Q: What does DFT-PBEsol give for the cesium silver rhodium chloride CsAg₂RhCl₆ (R3̄, #148)?
A: The lowest optical phonon frequency at Γ (imaginary shown as negative) is 24.54 1/cm, the one-third of the trace of the high-frequency dielectric tensor is 3.567 and the n_∞ (orientational average) is 1.889.

Q: What does DFT-r2SCAN give for Sr₂Co₂P₂N (C2/m, #12)?
A: The PDOS(E_F) of strontium 4d orbitals per eV per atom of Sr is 0.098, the PDOS(E_F) of cobalt 3d orbitals per eV per atom of Co is 0.39, the PDOS(E_F) of phosphorus 3p orbitals per eV per atom of P is 0.20 and the PDOS(E_F) of nitrogen 2p orbitals per eV per atom of N is 0.15.

Task: estimate the DFT-r2SCAN result for the magnesium nickel germanide Mg₂Ni₃Ge (P6₃/mmc, #194).
Answer: magnesium electric field gradient (V_zz) -0.95 ×10²¹ V/m², (V_xx − V_yy)/V_zz at the Mg site 0.00, Mg NQCC (absolute value) 4.57 MHz, highest-frequency Mg NQR line 1.37 MHz, nickel electric field gradient (V_zz) -2.38 ×10²¹ V/m² and (V_xx − V_yy)/V_zz at the Ni site 0.70

Q: What does DFT-r2SCAN give for NbSBr (F-43m)?
A: The m_e* is 3.60 m₀.

Q: What does r²SCAN shifted to the HSE06 gap give for the americium titanium oxide AmTi₂O₆ (C2/m, #12)?
A: The refractive index in the long-wavelength limit is 2.26, the ε_∞ is 5.09, the refractive index n (λ = 589 nm) is 2.34, the long-wavelength birefringence is 0.034, the birefringence Δn at 589 nm is 0.040 and the Abbe number V_d is 19.

Task: estimate the DFT-r2SCAN result for intermetallic CaNiAg (Imma, #74).
Answer: spectral extent of optical hyperbolicity 0.00 eV and average interband dielectric loss factor ε″ over the 800–2500 nm band 44

Q: What does PET-OMat-S (machine-learned potential) give for intermetallic Ru₄RhAl₅ (P4/mmm, #123)?
A: The lowest optical phonon frequency at Γ (imaginary shown as negative) is 81.61 1/cm.

Task: estimate the r²SCAN+rVV10 result for Ba(SCN)Cl·H₂O (Pnma, #62).
Answer: barium electric field gradient (V_zz) 5.76 ×10²¹ V/m², (V_xx − V_yy)/V_zz at the Ba site 0.81, Ba NQCC (absolute value) 32.9 MHz, highest-frequency Ba NQR line 18.1 MHz, carbon electric field gradient (V_zz) -3.48 ×10²¹ V/m² and (V_xx − V_yy)/V_zz at the C site 0.15

Q: What does r²SCAN + spin-orbit coupling give for In4SnS7 (Pc)?
A: The hole-band spin splitting is 0.00 meV and the conduction-band spin splitting is 0.00 meV.

Task: estimate the r²SCAN shifted to the HSE06 gap result for orthorhombic CaHfO3 (Pnma).
Answer: refractive index in the long-wavelength limit 1.96, ε_∞ 3.82, refractive index n (λ = 589 nm) 1.99, long-wavelength birefringence 0.015, birefringence Δn at 589 nm 0.016 and Abbe number V_d 45

Q: What does r²SCAN+rVV10 give for P6₃mc PbI₂(0001) [4H polytype] on top of P6₃22 BaAl₂O₄(0001)?
A: The work of separation is 0.278 J/m², the shortest interatomic distance across the interface is 3.17 Å and the interface dipole potential is -0.443 eV.

Q: What does r²SCAN with HSE06 band edges give for a Ti_Ta center in Dion–Jacobson CsBa₂Ta₃O₁₀ (site 1d at 0.5 0.5 0.5) (remark: further charges may be stable)?
A: The (0/-) thermodynamic transition level above the valence band edge is 0.97 eV and the (0/-) thermodynamic transition level below the conduction band edge is 2.41 eV.

Q: What does DFT-PBEsol give for In₄Ga₂P₃As₃ (Pmm2, #25)?
A: The lowest optical phonon frequency at Γ (imaginary shown as negative) is 40.92 1/cm, the Tr(κ_L)/3 at room temperature is 14.95 W/m·K and the average κ_L at room temperature (isotopically pure) is 15.06 W/m·K.

Task: estimate the DFT-PBEsol result for the (110) surface of YbCeSe3 (Cmcm) (15.2 Å film) (remark: doubtful).
Answer: WF 4.6 eV

Task: estimate the DFT-PBEsol result for a Sb_As center in a sheet of AsP (1 in 16).
Answer: substitution energy 0.2 eV

Task: estimate the r²SCAN+rVV10 result for one bismuth and one germanium atom with their lattice sites swapped in Bi₄GeTe₇ (P3̄m1, #164) (charge: 0).
Answer: swap energy ΔE_swap for two nearby atoms 0.11 eV

Q: What does r²SCAN+U give for Li₄Mn₃V₃Sb₂O₁₆ (P1, #1)?
A: The density is 4.76 g/cm^3 and the formation energy ΔE_cp relative to the most competing phases is 42 meV/atom.

Q: What does DFT-r2SCAN give for LaAuN (P4/nmm)?
A: The 5d orbital population per La atom (occupied states) is 1.6, the band center ε_5d − E_F of occupied La states is -2.35 eV, the 4f orbital population per La atom (occupied states) is 0.2, the band center ε_4f − E_F of occupied La states is -1.56 eV, the 5d orbital population per Au atom (occupied states) is 9.6 and the band center ε_5d − E_F of occupied Au states is -3.90 eV.

Q: What does DFT-r2SCAN give for Zr₇CN₈ (C2/m, #12)?
A: The net spin moment is 0.0 μ_B/atom.

Task: estimate the DFT-r2SCAN result for SrHfGe₂O₇ (C2, #5) (remark: signs depend on the cell's orientation).
Answer: piezo constant e14 0.47 C/m², piezo constant e16 0.34 C/m², piezo constant e21 -0.09 C/m², piezo constant e22 -0.38 C/m², piezo constant e23 -0.36 C/m² and piezo constant e25 0.10 C/m²

Task: estimate the r²SCAN+U result for FeO(SO₄) (C2/c, #15).
Answer: maximum local spin magnetic moment μ_spin within a sphere 3.30 μ_B and energy change from the most favourable altermagnetic order to the most favourable competing order -35 meV per magnetic atom

Q: What does DFT-HSE06 give for a Fe_Sc center in Sc₂SeS₂ (Immm, #71)?
A: The (0/-) thermodynamic transition level above the valence band edge is 0.84 eV and the (0/-) thermodynamic transition level below the conduction band edge is 1.29 eV.

Task: estimate the DFT-r2SCAN result for BaHCl (barium hydride chloride) (P4/nmm, #129).
Answer: C11 66.2 GPa, C12 20.9 GPa, C13 26.0 GPa, C33 47.4 GPa, C44 19.9 GPa and C66 22.7 GPa

Q: What does DFT-r2SCAN give for the titanium iron iridium antimonide Ti₄Fe₃Ir₂Sb₃ (R3m, #160)?
A: The E_f is -0.5 eV/atom.